Calculated properties

Task: estimate the r²SCAN result for tetragonal AgMg2BaGe in I4mm.
Answer: Bader volume averaged over Ba sites 28.4 Å3, Bader volume averaged over Mg sites 9.0 Å3, Bader volume averaged over Ag sites 39.8 Å3 and Bader volume averaged over Ge sites 41.9 Å3

Task: estimate the r²SCAN result for orthorhombic Ni2HfB4 in Immm.
Answer: magnetic moment 0.05 Bohr magnetons per atom

Task: estimate the r²SCAN result for Ca2AgSi in Fm-3m.
Answer: plasma frequency ωp 4.09 eV, root mean square (RMS) electron velocity on the Fermi surface 5.19 ×10⁵ m/s and figure of merit ρ0λ 18.3 ×10⁻¹⁶ Ω m²

Q: What does r²SCAN give for LaRh2Ge in Cmcm?
A: The ħω_p (intraband, unscreened) is 3.06 eV, the lowest principal unscreened plasma frequency is 2.44 eV, the lowest plasmon energy ħω_pl is 12.87 eV, the solar absorptance of an opaque sample is 45 %, the luminous transmittance of a 10 nm thick film is 22 % and the spectral width of the hyperbolic regime is 0.00 eV.

Q: What does r²SCAN give for cubic BiSrCsO3 in P2_13?
A: The bulk elastic modulus is 31 GPa.

Task: estimate the TASK result for rhombohedral CdPb3S2Se2 in R-3m.
Answer: computed direct gap Eg,dir 1.668 eV

Task: estimate the r²SCAN result for monoclinic Pt5La6 in C2/m.
Answer: La 5d PDOS per atom integrated over occupied states 2.0, occupied La 5d band center relative to the Fermi level -2.71 eV, La 4f PDOS per atom integrated over occupied states 0.2, occupied La 4f band center relative to the Fermi level -2.67 eV, Pt 5d PDOS per atom integrated over occupied states 8.9 and occupied Pt 5d band center relative to the Fermi level -3.64 eV

Task: estimate the r²SCAN result for the (100) monoclinic K2OHBr surface in P2_1/m (H-terminated, with Br beneath, from the bulk band edges).
Answer: conduction band minimum below the vacuum level 1.22 eV

Q: What does r²SCAN give for orthorhombic PtMo in Pmma?
A: The Mo 4d PDOS per atom integrated over occupied states is 5.2, the occupied Mo 4d band center relative to the Fermi level is -2.89 eV, the Pt 5d PDOS per atom integrated over occupied states is 8.8 and the occupied Pt 5d band center relative to the Fermi level is -4.50 eV.

Q: What does r²SCAN+rVV10 shifted to the HSE06 gap give for Rb2CuHCl6 in I4/mmm?
A: The computed optical absorption onset relative to Eg is 0.12 eV, the energy at which direct absorption first reaches 10 per micrometre is 2.15 eV, the α_dir(589 nm) is 5.1 per μm and the maximum theoretical PV efficiency for a 0.5-micrometer-thick absorber (direct absorption only) is 23.1 %.

Q: What does r²SCAN give for rhombohedral AlCo7La12 in R-3?
A: The Al 3p PDOS per atom integrated over occupied states is 2.3 and the occupied Al 3p band center relative to the Fermi level is -3.08 eV.

Task: estimate the r²SCAN result for tetragonal NbTa4GeB2 in I4/mcm.
Answer: real relative permittivity (n² − k²) at 633 nm 3.8 and imaginary relative permittivity (2nk) at 633 nm 22

Task: estimate the r²SCAN result for hexagonal Nb3NiS6 in P6_322.
Answer: imaginary part of the dielectric constant due to interband transitions at 3 eV 12 and imaginary part of the dielectric constant due to interband transitions at 5 eV 11

Task: estimate the r²SCAN result for orthorhombic Sn4Y5 in Pnma.
Answer: mean atomic volume 28.4 Å3/atom

Q: What does r²SCAN+rVV10 with HSE06 band edges give for Bi2MgO6(100) [P4_2/mnm] grown on Al2O3(01-12) [R-3c]?
A: The conduction band step from Al2O3 to Bi2MgO6 is -6.10 eV.

Task: estimate the r²SCAN with HSE06 band edges result for F replacing S (F_S) in monoclinic Ga2Ag2Se3S in C2 (defect formation energy minimized over growth conditions).
Answer: defect formation energy at the valence band maximum (q = +1) 0.31 eV, defect formation energy at the valence band maximum (q = 0) 1.92 eV and defect formation energy at the valence band maximum (q = -1) 2.80 eV